Computed values

Calculations on Cu and Tl on each other's sites in TlCuPO4 in C2/c (charge: 0) with r2SCAN (remark: ends as another defect, in which an exchanged atom lies far from the site that it was given) yield a site-exchange energy for two neighboring atoms of 2.54 eV.
Calculations on Cu/Zn site exchange in Sc2Mg2Cu2AuZn in P-4m2 (charge: 0) with r2SCAN yield a site-exchange energy for two neighboring atoms of -0.01 eV.
With r2SCAN, we obtain for O/S site exchange in β-sodium bisulfate (charge: 0) (remark: ends as another defect, in which an exchanged atom lies far from the site that it was given) a site-exchange energy for two neighboring atoms of 7.74 eV.
Calculations on La and S on each other's sites in LaS2 in Pnma (charge: 0) with r2SCAN (remark: ends as another defect, in which an exchanged atom lies far from the site that it was given) yield a site-exchange energy for two neighboring atoms of 6.12 eV.
Calculations on Ni/Pt site exchange in Sc2NiPtC in P4/mmm (charge: 0) with r2SCAN yield a site-exchange energy for two neighboring atoms of 1.67 eV.
With r2SCAN, we obtain for Pd/Zn site exchange in Pd5ZnSe in P4/mmm (charge: 0) a site-exchange energy for two neighboring atoms of 1.43 eV.
Calculations on Ge/Zr site exchange in Zr3Ge in P42/n (charge: 0) with r2SCAN yield a site-exchange energy for two neighboring atoms of 3.03 eV.
With r2SCAN, we obtain for Bi/Ir site exchange in bismuth iridate pyrochlore (charge: 0) a site-exchange energy for two neighboring atoms of 2.70 eV.
Calculations on C/O site exchange in BaC2O4·2H2O in P21/c (charge: 0) with r2SCAN+rVV10 (remark: ends as another defect, in which an exchanged atom lies far from the site that it was given) yield a site-exchange energy for two neighboring atoms of 4.79 eV.
With r2SCAN, we obtain for Si/Zn site exchange in chalcopyrite zinc silicon arsenide in I-42d (charge: 0) a site-exchange energy for two neighboring atoms of 1.16 eV.
Calculations on Ba/Sn site exchange in BaSn2 in P-3m1 (charge: 0) with r2SCAN (remark: ends as another defect, in which an exchanged atom lies far from the site that it was given) yield a site-exchange energy for two neighboring atoms of 2.88 eV.
With r2SCAN, we obtain for O and P on each other's sites in CrVO4-type InPO4 in Cmcm (charge: 0) (remark: ends as another defect, in which an exchanged atom lies far from the site that it was given) a site-exchange energy for two neighboring atoms of 12.22 eV.